DFT results

1. Li₄Ni₅O₁₀ (P1̄, #2): r2SCAN+U shifted to the HSE06 gap refractive index n (λ → ∞) 2.50, optical dielectric constant 6.27, refractive index at 589 nm 2.82, birefringence in the long-wavelength limit 0.375, birefringence at 589 nm 0.458, direct absorption edge (α = 1 μm⁻¹) 2.23 eV
2. Ag₃TaI₂F₆ (C2/m, #12): r2SCAN shifted to the HSE06 gap refractive index n (λ → ∞) 1.88, optical dielectric constant 3.52, refractive index at 589 nm 1.93, birefringence in the long-wavelength limit 0.118, birefringence at 589 nm 0.133, ν_d 24
3. Na2ZrI6 (R-3): r2SCAN+rVV10 shifted to the HSE06 gap refractive index n (λ → ∞) 2.17, optical dielectric constant 4.69, refractive index at 589 nm 2.37, birefringence in the long-wavelength limit 0.028, birefringence at 589 nm 0.061, direct absorption edge (α = 1 μm⁻¹) 2.73 eV
4. Ba₃Bi₂ (P3̄m1, #164): r2SCAN shifted to the HSE06 gap + SOC refractive index n (λ → ∞) 3.35, optical dielectric constant 11.2, refractive index at 589 nm 3.40, birefringence in the long-wavelength limit 0.081, birefringence at 589 nm 0.087, direct absorption edge (α = 1 μm⁻¹) 0.66 eV